Q: What does r2SCAN give for Ag$_{5}$BiF$_{8}$ (I-4m2)?
A: The powder d is 1.60 pm/V, the largest d with pump and harmonic polarised alike is 2.19 pm/V and the Miller ratio is 0.077 pm/V.

Q: What does r2SCAN give for ZnBeTe$_{2}$ (I-42d)?
A: The powder d is 21.5 pm/V, the largest d with pump and harmonic polarised alike is 29.3 pm/V and the Miller ratio is 0.082 pm/V.

Q: What does r2SCAN+rVV10 give for Tl3SbS4 (P-1)?
A: The powder d is 0.00 pm/V and the largest d with pump and harmonic polarised alike is 0.00 pm/V.

Q: What does r2SCAN give for Na$_{2}$Ca$_{3}$Al$_{2}$F$_{14}$ (I2$_{1}$3)?
A: The powder d is 0.03 pm/V, the largest d with pump and harmonic polarised alike is 0.04 pm/V, the refractive index is 1.406 and the Miller ratio is 0.034 pm/V.

Task: estimate the r2SCAN result for Sc$_{2}$TiO$_{5}$ (Cmc2$_{1}$).
Answer: powder d 1.45 pm/V, largest d with pump and harmonic polarised alike 2.43 pm/V and Miller ratio 0.037 pm/V

Q: What does r2SCAN give for Ba2In2O5 (Pmm2)?
A: The powder d is 4.05 pm/V, the largest d with pump and harmonic polarised alike is 5.83 pm/V and the Miller ratio is 0.104 pm/V.

Task: estimate the r2SCAN result for Al5Sb3Se3 (Pmm2).
Answer: powder d 23.3 pm/V, largest d with pump and harmonic polarised alike 34.0 pm/V and Miller ratio 0.089 pm/V

Q: What does r2SCAN give for 15R-SiC (R3m)?
A: The powder d is 6.04 pm/V, the largest d with pump and harmonic polarised alike is 9.82 pm/V and the Miller ratio is 0.034 pm/V.